Computed values

According to r2SCAN meta-GGA, the zinc–titanium complex (Zn_{In}–Ti_{In}) in cubic In2O3 has a (0/+) donor level above the valence band of 0.26 eV.
According to r2SCAN meta-GGA, A15 Ta (spin polarization neglected) has a ΔEf of 0.0 eV per atom.
According to CHGNet 0.3.0 (machine-learned potential), MgTaRu2 (Fm-3m) has a V/N of 15 Å³/atom.
At the r2SCAN+rVV10 level, Pm-3m LaZn (110) grown on R3c BaB2O4 (11-20) (remark: this method failed a lab check: work of separation) shows a work of separation of 0.91 J m-2.
At the r2SCAN meta-GGA level, the (101) surface of GdPdSb2 (P4/nmm) (8.0 Å film) shows a net magnetic moment μ of 1.8 Bohr magnetons per atom.
At the PET-OMAD-S (machine-learned potential) level, Cu2InGaO4 (P2/m) shows a lowest ω_opt(Γ) (< 0 if imaginary) of 49.73 cm⁻¹.
At the r2SCAN+rVV10 level, C6H6LaNO8S (P-1) shows a formation energy relative to the convex hull of 206 meV per atom, an atomisation energy per atom of 5.17 eV per atom and a density ρ of 2.67 g/cc.
At the r2SCAN meta-GGA level, Fe2Pd3 (Cmcm) shows a C44 of 13.7 GPa, a C55 of 67.3 GPa and a C66 of 66.6 GPa.
According to r2SCAN meta-GGA, the 119Sn Mössbauer effect in Nb6ZnSn (Cmmm) has a δIS (Sn, rel. to CaSnO3 or SnO2) of 1.43 mm/s, a tin quadrupole splitting Δ of 0.34 mm/s, an EFG tensor eigenvalue Vzz for Sn of -4.04 ×10²¹ V/m² and an asymmetry parameter of the electric field gradient at Sn of 0.42.
At the r2SCAN+rVV10 level, a-Si0.457C0.543:H (30 at.% H, 2.002 g/cm3) (remark: a learned potential made the glass; this method failed its lab check; its conductivities tend to be low) shows a harmonic (Allen-Feldman) thermal conductivity at 100 K of 0.312 W/m·K, a harmonic (Allen-Feldman) thermal conductivity at 150 K of 0.469 W/m·K, a harmonic (Allen-Feldman) thermal conductivity at 200 K of 0.583 W/m·K, a harmonic (Allen-Feldman) thermal conductivity at 250 K of 0.664 W/m·K, a harmonic (Allen-Feldman) thermal conductivity at 400 K of 0.799 W/m·K and a harmonic (Allen-Feldman) thermal conductivity at 500 K of 0.843 W/m·K.
At the r2SCAN meta-GGA level, Sr6HfO8 (Fm-3m) (remark: without LO-TO splitting) shows a highest phonon wavenumber at q = 0 (without LO–TO splitting) of 581 cm⁻¹.
At the r2SCAN shifted to the HSE06 gap level, AlSiP3 (Pnma) shows a refractive index n along [100] at λ = 589 nm of 3.87, a refractive index along the b axis at 589 nm of 3.90 and a refractive index along the c axis at 589 nm of 3.80.
According to DFT (PBEsol), Cs6OSe2 (P-3m1) (P = 0.5 GPa) has a strong optical absorption onset E_onset at 10 μm⁻¹ of 2.666 eV, a reflectivity R(λ = 589 nm) of 19.42 %, a real part of the complex refractive index at 589 nm of 2.575, an absorption index k at 589 nm of 0.014, a real part of the complex refractive index at 193 nm of 1.495 and an absorption index k at 193 nm of 0.836.
According to HSE06 hybrid DFT, BaBi2O6 (Fddd) has a V/N of 17 Å³/atom.
According to r2SCAN+rVV10, Pm-3m K3OI (100) grown on P2_1/c La2Si2O7 (011) has a work of separation of 1.81 J m-2 and a shortest nearest-neighbor distance across the interface of 2.18 Å.
According to DFT (PBEsol), CdTaNO2 (P4mm) (remark: doubtful) has a hole effective mass (harmonic mean over directions) of 0.794 m_e.